Computed values

At the r2SCAN+rVV10 level, I4/mmm SrO2(001) on Pca21 ZrO2(100) shows a separation work of 1.17 J m⁻², a shortest distance across the interface of 2.37 angstrom and an interface dipole of -2.21 eV.

At the r2SCAN+rVV10 level, I4/mcm Nb5Si3(110) grown on C2/c Lu2SiO5(11-1) (remark: this method failed a lab check: work of separation) shows a separation work of 1.66 J m⁻².

According to r2SCAN+rVV10, Fdd2 Sr3P4(100) grown on Pnma LaLuO3(100) has a separation work of 0.934 J m⁻², a shortest distance across the interface of 2.49 angstrom and an interface dipole of 1.39 eV.

According to r2SCAN+rVV10, I4/mcm W2B(211) grown on I-42d CuAlTe2(110) (remark: this method failed a lab check: work of separation) has a separation work of 2.01 J m⁻².

At the r2SCAN+rVV10 level, P63/mcm Ti5Si3(10-10) grown on Pm-3m Sc3InN(110) shows a separation work of 2.51 J m⁻², a shortest distance across the interface of 2.35 angstrom and a work function of Ti5Si3 minus that of Sc3InN of 0.86 eV.

According to r2SCAN+rVV10, Fm-3m CoSi2(110) grown on Pm-3m SrTiO3(110) (remark: this method failed a lab check: work of separation) has a separation work of 2.02 J m⁻².

At the r2SCAN+rVV10 level, Immm RbO(011) grown on R-3m SrZrN2(10-14), fit 2 shows a separation work of 0.337 J m⁻², a shortest distance across the interface of 2.57 angstrom and an interface dipole of -1.90 eV.

At the r2SCAN+rVV10 level, P-4m2 InGaSb2(100) [zincblende (110)] grown on I41/a ZrGeO4(112) shows a separation work of 1.01 J m⁻², a shortest distance across the interface of 1.86 angstrom and an interface dipole of -0.74 eV.

At the r2SCAN+rVV10 level, P4/nmm SnO(001) grown on C2/c BiVO4(010) shows a separation work of 0.590 J m⁻², a shortest distance across the interface of 2.92 angstrom and an interface dipole of -1.11 eV.

According to r2SCAN+rVV10, P6/mmm MgB2(10-11) grown on Im-3m V(100) has a separation work of 4.09 J m⁻², a shortest distance across the interface of 2.10 angstrom and a work function of MgB2 minus that of V of -0.260 eV.

At the r2SCAN+rVV10 level, P21/c As2S3(010) on Fm-3m Cs2PbCl6(110) shows a separation work of 0.14 J m⁻², a shortest distance across the interface of 3.16 angstrom and an interface dipole of -0.04 eV.

According to r2SCAN+rVV10, the CuZn(110)/BaO-terminated BaZrO3(001) interface (remark: this method failed a lab check: a work of adhesion's change between two substrates) has an ideal work of separation (W_sep) of 0.81 J m⁻², a work of adhesion (capped at twice the metal surface energy) of 0.81 J m⁻² and a Young contact angle θ_Y of 120 deg.